{"compound": "tetragonal CdBe4Te5", "space_group": "I-4", "system": "temperature: 300", "method": "Boltzmann equation in r2SCAN+rVV10", "orientation-averaged phonon thermal conductivity at 300 K from r²SCAN Boltzmann transport calculations [W/(m K)]": 11.58, "lattice thermal conductivity along the least conductive direction at 300 K (dispersion-corrected r2SCAN) [W/(m K)]": 11.26, "lattice thermal conductivity anisotropy κ_max/κ_min at 300 K (dispersion-corrected r2SCAN)": 1, "mean phonon Γ/ω (r2SCAN+vdW, 300 K) [%]": 0.6, "coherence fraction κC/(κP + κC) at 300 K from r2SCAN BTE calculations [%]": 0.72}
{"compound": "tetragonal AgGaSi2As4", "space_group": "I-4", "system": "temperature: 300, grain: 50", "method": "Boltzmann equation in r2SCAN", "orientation-averaged phonon thermal conductivity at 300 K from r²SCAN Boltzmann transport calculations [W/(m K)]": 10.32, "r2SCAN BTE phonon thermal conductivity κph in the direction of poorest heat conduction at 300 K [W/(m K)]": 8.68, "ratio of largest to smallest principal lattice thermal conductivity at 300 K from the phonon Boltzmann equation at the r²SCAN level": 1.28, "mean phonon Γ/ω at 300 K (r2SCAN BTE) [%]": 0.72, "coherence fraction κC/(κP + κC) at 300 K from r2SCAN BTE calculations [%]": 0.68, "isotropically averaged lattice contribution to the thermal conductivity for a crystallite size of 50 nm at 300 K (DFT, r2SCAN) [W/(m K)]": 3.4}
{"compound": "monoclinic TlCuHfS3", "space_group": "P21/m", "system": "temperature: 300", "method": "Boltzmann equation in r2SCAN", "orientation-averaged phonon thermal conductivity at 300 K from r²SCAN Boltzmann transport calculations [W/(m K)]": 1.15, "r2SCAN BTE phonon thermal conductivity κph in the direction of poorest heat conduction at 300 K [W/(m K)]": 0.54, "ratio of largest to smallest principal lattice thermal conductivity at 300 K from the phonon Boltzmann equation at the r²SCAN level": 3.48, "mean phonon Γ/ω at 300 K (r2SCAN BTE) [%]": 4.80, "coherence fraction κC/(κP + κC) at 300 K from r2SCAN BTE calculations [%]": 13.00}